DFT results

With HSE06, we obtain for SrZr$_4$O$_9$ (strontium zirconium oxide) [No. 85] a volume per atom of 12.4 Å^3/atom. With r2SCAN, we obtain for the (301) surface of Li10Zn4O9 [P42/nmc] a VBM depth below vacuum of 3.93 eV. With r2SCAN, we obtain for Sc2Co3Ni [P63/mmc] an average Bader volume of Sc of 10.7 Å³, an average Bader volume of Co of 15.0 Å³ and an average Bader volume of Ni of 15.6 Å³. Calculations on Sn4Bi2Sb [R-3m] with r2SCAN+rVV10 yield a spectral width of the hyperbolic regime of 0.00 eV and a mean imaginary part of the interband dielectric function from 800 to 2500 nm of 120. Calculations on the Co-Ni compound CoNi [No. 141] with r2SCAN yield a free-carrier plasma frequency of 7.05 eV, an rms electron group velocity at E$_F$ of 5.22 ×10⁵ m/s, a product of electrical resistivity ρ and carrier mean free path λ of 6.58 ×10⁻¹⁶ Ω m², a lowest free-carrier plasma energy of 6.93 eV, a ħω_p (max) of 7.27 eV and a ρλ along the most favorable axis of 6.08 ×10⁻¹⁶ Ω m². Calculations on Pm$_3$DyO$_6$ (promethium dysprosium oxide) [No. 148] with r2SCAN yield a closest Dy–O contact distance of 2.25 Å and a closest Pm–O contact distance of 2.31 Å. With r2SCAN+rVV10, we obtain for Na$_3$Ac$_2$PuSe$_6$ (sodium actinium plutonium selenide) [No. 12] a hull distance of 7 meV per atom, an E$_{coh}$ per atom of 4.50 eV/atom, a theoretical density of 5.96 g/cm³ and a formation energy E$_f$ calculated with spin–orbit coupling (SOC) of -1.905 eV/atom. With PBEsol, we obtain for Cd3Hg2Se5 [I-4m2] (+1% uniaxial strain along [100]) (remark: without LO-TO splitting) a highest-frequency Γ mode without LO–TO splitting of 186 1/cm.